At the DFT (r2SCAN) level, Sc3O4I (Cmcm) shows a distance between the nearest scandium and oxygen atoms of 2.06 Å and a distance between the nearest scandium and iodine atoms of 3.16 Å.
At the r2SCAN+rVV10 level, tetragonal Rb5Te3 (I4/m) shows a closest Te–Te contact distance of 2.81 Å, a closest Rb–Rb contact distance of 3.31 Å and a distance between the nearest rubidium and tellurium atoms of 3.55 Å.